With r²SCAN+rVV10 and HSE06, we obtain for GdNO5H2 in P21, monoclinic (remark: signs depend on the cell's orientation) a piezoelectric strain coefficient (d14) of 0.7 pC/N, a piezoelectric strain coefficient (d16) of 0.1 pC/N, a piezoelectric strain coefficient (d21) of -0.3 pC/N, a piezoelectric strain coefficient (d22) of 1.7 pC/N, a piezoelectric strain coefficient (d23) of 1.9 pC/N and a piezoelectric strain coefficient (d25) of -3.4 pC/N.